crystal & space group & method & remark & result \\
\hline
ordered Mg0.4Cd0.2Zn0.4S & I-4m2 & HSE06 & - & calculated direct band gap 3.43 eV \\
LiCa3ErO5 & P2_1 & HSE06 & 4f levels left out & calculated direct band gap 5.71 eV \\
GdFeO3-type TmVO3 & - & HSE06 & 4f levels left out & calculated direct band gap 2.93 eV \\
CuGaSnSe4 & I-4 & HSE06 & - & calculated direct band gap 1.41 eV \\
Ra2PuSnO6 & Fm-3m & HSE06 & - & calculated direct band gap 3.36 eV \\
LaPuBr5 & P2_1/m & HSE06 & - & calculated direct band gap 0.67 eV \\
Na2UO2Cl4 & C2/m & HSE06 & - & calculated direct band gap 4.11 eV; calculated E_g^SOC 3.82 eV; calculated smallest same-k valence-to-conduction gap with SOC 3.85 eV \\
PuP2H8Cl6 & Fm-3m & HSE06 & - & calculated direct band gap 3.22 eV \\
Cd3CoCr8S16 & P6_3mc & HSE06 & - & calculated direct band gap 2.13 eV \\
SrPu2H8 & C2/m & HSE06 & - & calculated direct band gap 2.78 eV \\
Ag2MnSiSe4 & Pc & HSE06 & - & calculated direct band gap 2.32 eV \\
Co3Mn7O11 & P2_1 & r2SCAN+U & - & calculated direct band gap 0.87 eV \\
EuZnAsF & P4/nmm & r2SCAN & - & calculated direct band gap 0.29 eV \\
trifluorosulfonium tetrafluoroborate & P2_13 & HSE06 & - & calculated direct band gap 7.73 eV \\
rubidium hexafluorohafnate(IV) & P4_2/mnm & HSE06 & - & calculated direct band gap 8.81 eV; calculated E_g^SOC 8.81 eV; calculated smallest same-k valence-to-conduction gap with SOC 8.81 eV \\
SrEuH2Cl2 & P4mm & HSE06 & - & calculated direct band gap 2.71 eV \\